Calculated properties

Compound  Space group  Case  Theory  Result  measured
YCoC  Cmcm  -  PBEsol+DMFT at 600 K with a fixed double counting, paramagnetic  calculated paramagnetic-phase band gap from dynamical mean-field theory 0.0 eV; DMFT mass enhancement 1.57; DMFT-calculated electronic heat capacity coefficient per f.u. 14.1 mJ/(mol K²); largest equal-time local moment along one axis in DMFT 1.52 Bohr magnetons; largest dynamically screened local magnetic moment along a single axis in the paramagnetic phase (DMFT) 0.44 Bohr magnetons  YCoC (P42/mmc): band gap = 0 eV (a metal, no gap), Sommerfeld coefficient = 14.01 mJ/(mol K²)
Cr2GaC  P63/mmc  u: 8.0, double counting: fixed, bands: pbesol, kelvin: 600  PBEsol+DMFT at 600 K with U = 8 eV and a fixed double counting, paramagnetic  calculated paramagnetic-phase band gap from dynamical mean-field theory 0.0 eV; DMFT mass enhancement 2.00; DMFT-calculated electronic heat capacity coefficient per f.u. 19.0 mJ/(mol K²); largest dynamically screened local magnetic moment along a single axis in the paramagnetic phase (DMFT) 0.90 Bohr magnetons; largest equal-time local moment along one axis in DMFT 2.19 Bohr magnetons  Cr2GaC (Cr2AlC type, P63/mmc): band gap = 0 eV (a metal, no gap), Sommerfeld coefficient = 20.248 mJ/(mol K²) (specific heat)